Computed values

| Compound | Symmetry | Theory | Remark | Result |
|---|---|---|---|---|
| Y2CoZnC | P4/mmm | r2SCAN meta-GGA | - | d ln μ/d ln V of the magnetic moment μ 3.03; hydrostatic bulk modulus 97.9 GPa |
| tetragonal scheelite BiVO4 | I41/a | r2SCAN meta-GGA | - | C11 208 GPa; C12 133 GPa; C13 101 GPa; C33 183 GPa; C44 44.0 GPa; C66 73.2 GPa |
| LaMg (110) on an ErAuSn (110) substrate | - | r2SCAN+rVV10 with HSE06 band edges | this method failed a lab check: a barrier's change between two metals on one substrate; 4f levels left out | Schottky barrier height for electrons 0.13 eV; Schottky barrier height for holes -0.11 eV |
| NiNb | No. 11 | PBEsol+DMFT | - | largest lasting magnetic moment of any d shell in the paramagnetic regime 0.157 μB; largest instantaneous d-shell magnetic moment 1.752 μB; quasiparticle mass enhancement factor m*/mb 1.268 |
| Al2CuAgTe4 | No. 121 | r2SCAN and r2SCAN+rVV10 | - | highest linear electro-optical (Pockels) coefficient 2.70 pm/V; max. electro-optic FOM (n³r) 63.1 pm/V; largest electro-optic n³r normalised to the permittivity along the field 6.39 pm/V |
| PdCoSc2C | No. 123 | r2SCAN meta-GGA | - | formation energy -0.59 eV per atom |
| EuAl2Br8 | P2/c | r2SCAN+rVV10 | - | energy above the convex hull 0.0 meV atom⁻¹; energy of cohesion 3.54 eV per atom; density ρ 3.91 g/cc |
| Hg2Ni3S2 | No. 166 | Meep, on r2SCAN | - | wire grid polarizer contrast ratio at 365 nm 20.6 dB; wire grid polarizer transmission (365 nm) 66 % |
| Bi2AgYS5 | No. 36 | r2SCAN+rVV10 | - | principal EFG component Vzz at the Ag site 10.1 ×10²¹ V/m²; silver electric field gradient (EFG) asymmetry parameter 0.98; principal EFG component Vzz at the Y site -1.09 ×10²¹ V/m²; yttrium electric field gradient (EFG) asymmetry parameter 0.63 |
| Ta20.9Si9O70.1 glass | - | r2SCAN+rVV10 | a learned potential made the glass | density ρ 6.036 g/cc; elastic modulus 91.1 GPa; average cation coordination number 5.14; mean bond distance 1.866 Å; energy of formation -3.01 eV per atom |
| ZnNi2P | No. 62 | r2SCAN meta-GGA | - | unscreened Drude plasma frequency ħω_p 3.13 eV; unscreened plasma energy (minimum over polarisation directions) 2.82 eV; lowest plasmon energy 19.92 eV; fraction of incident sunlight absorbed by an opaque specimen 47 %; luminous transmittance T_lum for a 10 nm thin film 29 %; width of the hyperbolic frequency range 0.00 eV |
| rock-salt yttrium bismuthide | No. 225 | HSE06 + SOC | - | Seebeck coefficient at zero doping and T = 300 K -7 μV/K; Seebeck coefficient at zero doping and T = 600 K -13 μV/K; Seebeck coefficient at zero doping and T = 900 K -19 μV/K |
| Cu3Au4Pt | No. 47 | PET-OMat-S (machine-learned potential) | - | bulk modulus B0 147 GPa |
| AgK2F5 | No. 15 | r2SCAN meta-GGA | - | effective electron mass in the c direction 0.28 m0 |
| SnMo6Ge | No. 123 | PET-MAD-S 1.6 (machine-learned potential) | - | formation energy 0.20 eV per atom |
| VTiSr2O6 | No. 12 | r2SCAN+U | - | average spin moment per V atom including induced moments 1 μB |